DFT results

| compound | symmetry | functional | result |
|---|---|---|---|
| PtHg3 | No. 65 | DFT-r2SCAN | cell volume (8 atoms) 186.9 Å³ |
| Nb5AlC2 | No. 187 | PET-OMat-S (machine-learned potential) | unit cell volume 121.5 Å³; number of atoms in the cell 8; volume per atom 15.18 Å³ |
| PdCoB2 | No. 119 | DFT (LDA) | unit-cell volume 139.5 Å³; number of atoms in the cell 16; volume per atom 8.719 Å³ |
| Pt2B | No. 194 | optB86b-vdW | cell volume (Z = 2) 76.98 Å³ |
| Li2MgSiS4 | No. 62 | DFT-r2SCAN | unit cell volume 724.2 Å³; number of atoms in the cell 32; volume per atom 22.63 Å³ |
| Co2VSi2 | No. 139 | DFT-PBEsol | unit cell volume (10 atoms) 120.4 Å³; volume per atom 12.04 Å³ |
| HfTaRu2O8 | No. 12 | MACE-MPA-0 (machine-learned potential) | unit-cell volume 282.6 Å³; number of atoms in the cell 24; volume per atom 11.77 Å³ |
| Ti4Co3Pd | No. 12 | DFT-PBEsol | unit-cell volume 214.0 Å³; number of formula units Z 2 |
| Pb5S4Se | No. 166 | r2SCAN+rVV10 | unit cell volume (hexagonal axes) 802.2 Å³; number of formula units Z 3; volume per atom 26.74 Å³ |
| Sc2TaFe2 | Cmmm | DFT-PBEsol | cell volume V (Z = 2) 167.0 Å³; volume per atom 16.70 Å³ |
| Li6MgPb2 | P-3m1 | DFT-r2SCAN | volume of the conventional unit cell (9 atoms) 168.7 Å³ |
| Na2Be4(B2O5)(BO3)2 | No. 1 | r2SCAN0 | unit cell volume (168 atoms) 1581 Å³ |
| Ni2Ge | No. 194 | PET-OMAD-S (machine-learned potential) | cell volume 68.47 Å³; number of atoms in the cell 6; volume per atom 11.41 Å³ |
| Nb2CoAl8 | No. 123 | MACE-MPA-0 (machine-learned potential) | cell volume 169.1 Å³; number of atoms in the cell 11 |
| MnNbC2 | No. 38 | PET-OMat-S (machine-learned potential) | volume of the unit cell 76.83 Å³; number of formula units Z 2; volume per atom 9.604 Å³ |
| Ra2Zr6N9 | No. 2 | DFT-r2SCAN | volume of the unit cell (34 atoms) 528.4 Å³ |
| tetragonal Mn2Sb | No. 129 | rVV10 | cell volume (6 atoms) 100.7 Å³; volume per atom 16.78 Å³ |
| InGa4N4Sb | No. 44 | PET-OMat-S (machine-learned potential) | volume of the conventional unit cell 303.2 Å³; number of formula units Z 2 |
| Zr5NbC6 | No. 12 | DFT-r2SCAN | unit cell volume 305.3 Å³; number of atoms in the cell 24 |
| Ga6AlInN8 | No. 8 | MACE-MPA-0+D3(BJ) (machine-learned potential) | unit cell volume 376.5 Å³; number of formula units Z 2 |
| Fr2KYCl6 | C2/m | r2SCAN0 | cell volume 704.2 Å³; number of atoms in the cell 20; volume per atom 35.21 Å³ |
| ordered Ti0.5Hf0.5Se2 | No. 164 | rev-vdW-DF2 | cell volume 138.7 Å³; number of atoms in the cell 6 |
| SrAl2O4 | Pnma | rigid-ion Morse (force field) | conventional cell volume 287.1 Å³; number of formula units Z 4 |
| HgGaSbSe | No. 160 | SG4 | volume of the conventional unit cell (hexagonal axes) 343.0 Å³; number of formula units Z 3 |